First-principles data

* Hf2PdH2 (hafnium palladium hydride) (No. 139): r2SCAN volume of the unit cell 124.7 Å³, number of atoms in the cell 10, volume per atom 12.47 Å³
* AgCu4Sn intermetallic (No. 216): TM volume of the unit cell 331.0 Å³, number of formula units Z 4, volume per atom 13.79 Å³
* Mo4C3 (molybdenum carbide) (No. 160): SevenNet-0 (machine-learned potential) volume of the unit cell (hexagonal axes, 21 atoms) 241.0 Å³, volume per atom 11.48 Å³
* Rb2BaCd2Se2S2 (Cm): PET-MAD-S 1.6 (machine-learned potential) volume of the unit cell (18 atoms) 588.8 Å³, volume per atom 32.71 Å³
* HfTiCSi (No. 160): SevenNet-l3i5 (machine-learned potential) volume of the unit cell (hexagonal axes, Z = 3) 172.2 Å³
* AgNi3Fe2O4(BO3)2 (No. 55): HSE06 volume of the unit cell (36 atoms) 352.8 Å³, volume per atom 9.800 Å³
* HfZrSi2O8 (C222): PET-OMAD-S (machine-learned potential) volume of the unit cell 270.9 Å³, number of atoms in the cell 24
* ordered Mg0.25Zn0.75Se0.5Te0.5 (No. 156): PBEsol volume of the unit cell 209.9 Å³, number of atoms in the cell 8
* bixbyite In2O3: r2SCAN+rVV10 volume of the unit cell (80 atoms) 1039 Å³
* ZnGeAsP (No. 24): LDA volume of the unit cell (Z = 4) 328.2 Å³
* ScIr2Ge (scandium iridium germanide) (No. 139): r2SCAN volume of the unit cell (8 atoms) 121.2 Å³
* Ni3Ga2Ge (nickel gallium germanide) (No. 191): r2SCAN volume of the unit cell (6 atoms) 83.22 Å³, volume per atom 13.87 Å³
* XA-type Cr2CoAl: PBE (remark: doubtful) volume of the unit cell (Z = 4) 188.0 Å³
* Sn(CO3)2 (No. 148): r2SCAN+rVV10 volume of the unit cell (hexagonal axes, Z = 3) 302.9 Å³, volume per atom 11.22 Å³
* NbTi2SiC4 (No. 6): MACE-MPA-0 (machine-learned potential) (remark: doubtful: the cells may differ in a second way, such as a distortion that only some of them made, so their differences needn't come from the stated change) volume of the unit cell 186.3 Å³, number of formula units Z 2, volume per atom 11.64 Å³
* In5CN4 (No. 87): PET-OMAD-S (machine-learned potential) volume of the unit cell (20 atoms) 256.1 Å³